Calculated properties

HgBeSe2 (I-42d), Be vacancy, in the growth that favours it most / r2SCAN with HSE06 band edges / formation energy (charge +4, Fermi level at VBM) 1.00 eV / formation energy (charge +3, Fermi level at VBM) 0.88 eV / formation energy (charge +2, Fermi level at VBM) 0.67 eV / formation energy (charge +1, Fermi level at VBM) 1.30 eV / formation energy (charge 0, Fermi level at VBM) 1.44 eV / formation energy (charge -1, Fermi level at VBM) 2.28 eV
CoFe$_2$Si (Pmmm) / r²SCAN / average partial charge on iron by Bader partitioning 0.13 e / average partial charge on cobalt by Bader partitioning -0.33 e / average partial charge on silicon by Bader partitioning 0.07 e
Zn$_2$HgCd$_3$Se$_6$ (Cm) / LDA (remark: doubtful: it includes the strain energy of another functional's geometry) / ΔH$_f$ -0.49 eV per atom
NbCs$_2$Cl$_6$ (Fm-3m) / r2SCAN+rVV10 shifted to the HSE06 gap / direct-transition absorption coefficient α(589 nm) 0.00 per μm / ideal PCE at 0.5 μm absorber thickness (direct transitions only) 7.8 %
ZnCdGe$_2$As$_4$ (110) surface (I-4), outermost layer As, subsurface ZnGe, from the bulk band edges / r²SCAN / CBM depth below vacuum 4.77 eV
U$_3$MnK$_2$O$_{11}$ (R-3c) / r2SCAN+U / hole effective mass m$_h$* in the (001) plane 3.6 m0 / hole effective mass along [001] 5.0 m0
CuAg$_2$AsO$_4$ (P1), p-type conduction / HSE06+SOC / thermoelectric power at 900 K and a carrier density of 1e+18 cm⁻³ 201 uV/K / thermoelectric power at 900 K and a carrier density of 1e+19 cm⁻³ 595 uV/K / thermoelectric power at 900 K and a carrier density of 1e+20 cm⁻³ 408 uV/K / thermoelectric power at 900 K and a carrier density of 1e+21 cm⁻³ 213 uV/K
GaPd$_2$ (Pnma) / r²SCAN / crystal density 10.71 g/cm³ / energy relative to competing phases -35 meV per atom / E$_{coh}$ per atom 4.32 eV per atom / N(E$_F$) 0.40 per eV per atom